DFT results

We ran PBEsol, with HSE06's band energies on AlInAg₂O₄ (space group P-3m1) and found that its acoustic phonon contribution to electron resistivity (to the nearest 5%) is 10 %, its electron transport relaxation time τe is 63 fs, its μn from full matrix elements, maximum over axes is 370 cm2/V·s, its absolute value of the Seebeck coefficient S at n = 10¹⁸ cm⁻³ (n-type, same model) is 330 uV/K, its electron density-of-states effective mass (HSE06) is 0.40 m0 and its basal-plane electron mobility (tetragonal, trigonal or hexagonal crystal) is 220 cm2/V·s.